1. HfZrO4 (space group Pc), Sc substitutional on Hf paired with a W substitutional on Hf, chemically ordered alloy: r2SCAN metastable (2−/3−) triple acceptor level above the valence band 4.24 eV
2. cubic Sc2O3 (space group Ia-3), Si on Sc's site next to a vacancy of O: HSE06 metastable (+/0) donor level above the valence band 4.85 eV, metastable (+/0) donor level below the conduction band 0.84 eV, metastable (0/−) acceptor level above the valence band 4.66 eV, metastable (0/−) acceptor level below the conduction band 1.03 eV, metastable (−/2−) double acceptor level above the valence band 5.41 eV, metastable (−/2−) double acceptor level below the conduction band 0.29 eV
3. rutile (TiO2), Ti vacancy defect: r2SCAN (remark: sensitive to the host's soft mode) metastable (−/2−) double acceptor level above the valence band 0.56 eV, metastable (2−/3−) triple acceptor level above the valence band 0.38 eV, metastable (3−/4−) transition level above the valence band -0.36 eV
4. InGaZnO4 (space group P2/m), N substitutional on O, chemically ordered alloy: PBE0 metastable (3+/2+) triple donor level above the valence band 1.41 eV
5. zinc-blende InP (space group F-43m), O substitutional on P paired with a Se substitutional on P: r2SCAN (remark: the host may rearrange around O_P–Se_P(0)) metastable (+/0) donor level above the valence band 0.64 eV
6. zinc-blende CdTe (space group F-43m), Ag on Cd's site next to P on Te's site: HSE06 (remark: the host may rearrange around Ag_Cd–P_Te(0); a lower state of Ag_Cd–P_Te(+1) may be missing) metastable (+/0) donor level above the valence band 0.13 eV, metastable (+/0) donor level below the conduction band 1.38 eV
7. zinc-blende GaAs (space group F-43m), B substitutional on Ga paired with a N substitutional on As: HSE06 metastable (0/−) acceptor level above the valence band 1.16 eV, metastable (0/−) acceptor level below the conduction band 0.19 eV
8. bixbyite In2O3 (space group Ia-3), C on O's site next to Hf on In's site: HSE06 (remark: the host may rearrange around C_O–Hf_In(+5); C_O–Hf_In(+5) may not be converged) metastable (6+/5+) transition level above the valence band 0.78 eV, metastable (6+/5+) transition level below the conduction band 1.83 eV, metastable (5+/4+) transition level above the valence band 1.98 eV, metastable (5+/4+) transition level below the conduction band 0.62 eV
9. Si2N2O (space group Cmc2_1), B substitutional on Si paired with a C substitutional on N: r2SCAN (remark: B_Si–C_N(+2) has rearranged away from the named sites; the host may rearrange around B_Si–C_N(+2); B_Si–C_N can rearrange into a lower defect) metastable (2+/+) double donor level above the valence band 0.32 eV
10. wurtzite BeO (space group P63mc), B on Be's site next to interstitial H: r2SCAN (remark: B_Be–H_i(-4) may not be converged) metastable (3−/4−) transition level above the valence band 7.75 eV
11. ZnTe (space group F-43m), Cl on Te's site next to Cl on Te's site: r2SCAN (remark: the host may rearrange around Cl_Te–Cl_Te(-2)) metastable (−/2−) double acceptor level above the valence band 1.52 eV
12. tetragonal SnO, Ga substitutional on Sn paired with a Na substitutional on Sn: HSE06 metastable (0/−) acceptor level above the valence band 0.48 eV, metastable (0/−) acceptor level below the conduction band 0.13 eV, metastable (−/2−) double acceptor level above the valence band 0.35 eV, metastable (−/2−) double acceptor level below the conduction band 0.27 eV
13. cubic Y2O3 (space group Ia-3), Hf substitutional on Y paired with an interstitial H atom: r2SCAN metastable (2+/+) double donor level above the valence band 3.91 eV, metastable (+/0) donor level above the valence band 0.88 eV
14. beta-Si3N4, C substitutional on N paired with an interstitial O atom: HSE06 (remark: the host may rearrange around C_N–O_i(-3)) metastable (2−/3−) triple acceptor level above the valence band 3.33 eV, metastable (2−/3−) triple acceptor level below the conduction band 2.44 eV
15. diamond (C), Si substitutional paired with a C self-interstitial: r2SCAN metastable (0/−) acceptor level above the valence band 3.38 eV, metastable (−/2−) double acceptor level above the valence band 3.28 eV
16. alpha-quartz SiO2 (space group P3221), interstitial K: r2SCAN (remark: the host may rearrange around K_i(-1)) metastable (0/−) acceptor level above the valence band 4.91 eV
17. α-Al2O3 (space group R-3c), C on Al's site: r2SCAN metastable (−/2−) double acceptor level above the valence band 5.25 eV
18. monoclinic Ga2O3, Ti substitutional on Ga paired with an O vacancy defect: HSE06 metastable (3+/2+) triple donor level above the valence band 2.87 eV, metastable (3+/2+) triple donor level below the conduction band 1.31 eV, metastable (2+/+) double donor level above the valence band 2.28 eV, metastable (2+/+) double donor level below the conduction band 1.90 eV
19. B4 ZnO, Li substitutional on Zn paired with a S substitutional on O: HSE06 (remark: Li_Zn–S_O(+5) can rearrange into a lower defect; Li_Zn–S_O(+5) may not be converged) metastable (5+/4+) transition level above the valence band 0.33 eV, metastable (5+/4+) transition level below the conduction band 2.20 eV
20. 4H-SiC (space group P6_3mc), O substitutional on C paired with an O substitutional on C: r2SCAN (remark: O_C–O_C(+4) may not be converged) metastable (4+/3+) transition level above the valence band 0.69 eV
21. hexagonal GaN, F substitutional on N paired with a Zn substitutional on Ga: r2SCAN metastable (0/−) acceptor level above the valence band 2.32 eV
22. monoclinic ZrO2 (space group P21/c), La on Zr's site next to Mg on Zr's site: r2SCAN (remark: the host may rearrange around La_Zr–Mg_Zr(-1)) metastable (−/2−) double acceptor level above the valence band 1.07 eV
23. HfSiO4 (space group I41/amd), F on O's site next to a vacancy of Si: HSE06 (remark: F_O–v_Si can rearrange into a lower defect) metastable (−/2−) double acceptor level above the valence band 2.53 eV, metastable (−/2−) double acceptor level below the conduction band 4.71 eV, metastable (2−/3−) triple acceptor level above the valence band 2.77 eV, metastable (2−/3−) triple acceptor level below the conduction band 4.47 eV
24. baddeleyite-type HfO2, Sn substitutional on Hf paired with a Sn substitutional on Hf: r2SCAN metastable (0/−) acceptor level above the valence band 3.96 eV, metastable (−/2−) double acceptor level above the valence band 3.52 eV, metastable (2−/3−) triple acceptor level above the valence band 4.41 eV